Computed values

Calculations on LaAuZn (Pnma) with PBE yield a density of 9.57 g/cm^3, an energy above the lowest-energy combination of other phases of -28 meV atom⁻¹, a cohesive energy of the solid of 3.48 eV/atom and an electronic density of states at the Fermi level N(EF) of 0.56 per eV per atom.
Calculations on Zr3Ga (P63/mmc) with r2SCAN yield a magnetization M of 0.00 Bohr magnetons per atom.
With LDA, we obtain for calcite-type InBO3 (R-3c) a calculated minimum direct energy gap of 3.387 eV.
Measurements on PbBr2 (Pnma) find a band gap of 4.23 eV (from exciton spectrum). Calculations on PbBr2 (P-3m1) with HSEsol yield a calculated band gap Eg of 3.17 eV.
Calculations on tetragonal YOCl (gap: G0W0) with the Bethe-Salpeter equation (on r²SCAN's bands, from G0W0's gap) yield a calculated excitation energy of the lowest bright exciton (using the G0W0 quasiparticle gap) of 6.81 eV.
Calculations on PrPd2Si2 (I4/mmm) with r2SCAN yield an intraband plasma energy at the r2SCAN level of 5.50 eV, an electrical resistivity of a square nanowire 8 nm wide at 300 K (r2SCAN) of 15.8 μΩ·cm, a r2SCAN electron-phonon resistivity at 77 K in the Ziman approximation of 2.39 μΩ·cm, a phonon-limited (1/ρ)(dρ/dT) at T = 300 K from r2SCAN of 0.366 % per K, a r2SCAN Drude scattering time τ at 300 K of 11.2 fs and a ratio of the largest to the smallest principal resistivity of 2.35.
With DD-r²SCANH, we obtain for Si3P2H6 (I2_13) a lowest direct band-to-band transition energy minus band gap in DD-r2SCANH of 0.07 eV.
With r2SCAN, we obtain for Rb3MoN3 (Cmcm) a formation energy from the elements of -0.38 eV/atom.
With r²SCAN, with a core hole, we obtain for LuPt2Te6 (P-3m1) (element: Te) an average Te 3d5/2 binding energy (core-hole method) of 572.41 eV and a range of Te 3d5/2 core-level binding energies across sites of 1.55 eV.
Experimentally, CuScSe2 (trigonal, P-3) has a density of 5.39 g/cm³ (X-ray). Calculations on CuScSe2 (C2/m) with r2SCAN yield a density of 5.33 g/cm^3, an energy above the lowest-energy combination of other phases of -3 meV atom⁻¹ and a cohesive energy of the solid of 4.54 eV/atom.
With r²SCAN+rVV10, we obtain for In2MoS2 (P3m1) a formation energy from the elements of -0.57 eV/atom.
Calculations on zeta′-Au5Sn with r2SCAN yield a D(E) averaged from about 0.2 eV below to about 0.2 eV above EF of 0.264 states/eV per atom, a ħω_p (directional average) of 6.566 eV, a bare in-plane plasma frequency ωp,ab of 6.859 eV, a Drude plasma frequency for light polarized along c of 5.940 eV, a ρ × λ (directional average) of 12.42 10⁻¹⁶ Ω m² and a bulk resistivity × MFP, basal plane of 11.23 10⁻¹⁶ Ω m².
Calculations on YSbAs (P-1) with HSE06 yield a calculated band gap Eg of 0.00 eV.
Calculations on ordered BiOI0.5Cl0.5 (P4mm) with r²SCAN+D4 yield an electron DOS mass of 0.46 m_0, a minimum CB to CB+1 separation ΔE_min around the CBM of 0.69 eV, an effective electron mass mn* in the direction of lowest mass of 0.29 m_0, a heaviest principal electron mass of 1.20 m_0, an interband spacing to the next-higher band at the electron band edge of 0.69 eV and a DOS effective mass md* for holes of 3.27 m_0.
Calculations on VSiB (Cmcm) with r2SCAN yield an electrical resistivity of a square nanowire 8 nm wide at 300 K (r2SCAN) of 25.3 μΩ·cm.
In experiments on unstrained BP (F-43m), the electronic permittivity is 7.8 (300 K). In experiments on unstrained BP (zincblende, F-43m), the refractive index is 3.1 (visible range). With PBE, we obtain for zinc-blende BP ((001) in-plane biaxial strain of +1.5%) a mean clamped-ion dielectric constant of 9.205, a zero-frequency electronic refractive index (directional average) of 3.034 and a birefringence (ne − no) of -0.056.